Calculated properties

* Ni8Ga in I4/mmm: DFT-r2SCAN ε″ (interband, 0.5 eV) 76, ε″ (interband, 0.75 eV) 44, ε″ (interband, 1 eV) 40, ε″ (interband, 1.25 eV) 36, ε″ (interband, 1.5 eV) 26, ε″ (interband, 2 eV) 20
* La2PS in R-3m: r2SCAN+rVV10 ε″ (interband, 3 eV) 5.4, ε″ (interband, 5 eV) 7.1
* ZrPd15Sn4 in P4/mmm: DFT-r2SCAN ε″ (interband, 0.5 eV) 42, ε″ (interband, 0.75 eV) 50, ε″ (interband, 1 eV) 40, ε″ (interband, 1.25 eV) 42, ε″ (interband, 1.5 eV) 47, ε″ (interband, 2 eV) 33
* Pd₈GaGe₂ in C2/m: DFT-r2SCAN ε″ (interband, 0.5 eV) 75, ε″ (interband, 0.75 eV) 47, ε″ (interband, 1 eV) 24, ε″ (interband, 1.25 eV) 20, ε″ (interband, 1.5 eV) 19, ε″ (interband, 2 eV) 18
* LaYAg in Cmcm: DFT-r2SCAN ε″ (interband, 3 eV) 7.7, ε″ (interband, 5 eV) 5.0
* Dy₂BiO₂ in I4/mmm: DFT-r2SCAN ε″ (interband, 0.5 eV) 11, ε″ (interband, 0.75 eV) 2.3, ε″ (interband, 1 eV) 0.89, ε″ (interband, 1.25 eV) 0.41, ε″ (interband, 1.5 eV) 0.22, ε″ (interband, 2 eV) 0.15
* CuS2F in C2221: r2SCAN+rVV10 ε″ (interband, 0.5 eV) 7.1, ε″ (interband, 0.75 eV) 12, ε″ (interband, 1 eV) 17, ε″ (interband, 1.25 eV) 22, ε″ (interband, 1.5 eV) 23, ε″ (interband, 2 eV) 15
* Au₁₄ZnSn in P4/mmm: DFT-r2SCAN ε″ (interband, 3 eV) 8.9, ε″ (interband, 5 eV) 4.7